First-principles data

Within GGA-PBEsol, Ca₄YScSe₆ [C2/m] is found to have a longitudinal wave velocity of the polycrystalline aggregate of 5.090 km/s, a transverse acoustic velocity vT in polycrystalline form of 3.007 km/s and a Debye temperature derived from elastic moduli of 346.1 K. Y4N2Br5Cl [Cm] was studied in GGA-PBEsol, where its longitudinal wave velocity of the polycrystalline aggregate equals 2.846 km/s, its transverse acoustic velocity vT in polycrystalline form equals 1.697 km/s and its Debye temperature derived from elastic moduli equals 191.3 K. Ti5Cu3 [Im-3m] was studied in PET-OMAD-S (machine-learned potential), where its longitudinal wave velocity of the polycrystalline aggregate equals 5.021 km/s, its transverse acoustic velocity vT in polycrystalline form equals 2.071 km/s and its Debye temperature derived from elastic moduli equals 286.1 K. Within PET-OMat-S (machine-learned potential), TaNi4Ga [F-43m] is found to have a longitudinal wave velocity of the polycrystalline aggregate of 5.194 km/s, a transverse acoustic velocity vT in polycrystalline form of 2.565 km/s and a Debye temperature derived from elastic moduli of 370.0 K. Na₂LiSb [F-43m] was studied in MACE-MPA-0 (machine-learned potential), where its longitudinal wave velocity of the polycrystalline aggregate equals 3.961 km/s, its transverse acoustic velocity vT in polycrystalline form equals 2.187 km/s and its Debye temperature derived from elastic moduli equals 254.7 K. Cu₃AuI₄ [P-43m] was studied in N12, where its longitudinal wave velocity of the polycrystalline aggregate equals 2.938 km/s, its transverse acoustic velocity vT in polycrystalline form equals 1.412 km/s and its Debye temperature derived from elastic moduli equals 154.5 K. Within PET-OMat-S (machine-learned potential), Ir₇Cu [Fm-3m] is found to have a longitudinal wave velocity of the polycrystalline aggregate of 4.951 km/s, a transverse acoustic velocity vT in polycrystalline form of 2.726 km/s and a Debye temperature derived from elastic moduli of 372.8 K. Within MACE-MPA-0 (machine-learned potential), Be5Cu [F-43m] is found to have a longitudinal wave velocity of the polycrystalline aggregate of 9.537 km/s, a transverse acoustic velocity vT in polycrystalline form of 6.030 km/s and a Debye temperature derived from elastic moduli of 974.6 K. Within CHGNet 0.3.0 (machine-learned potential), Ba2ReNiO6 [Fm-3m] is found to have a longitudinal wave velocity of the polycrystalline aggregate of 4.576 km/s, a transverse acoustic velocity vT in polycrystalline form of 2.160 km/s and a Debye temperature derived from elastic moduli of 303.4 K.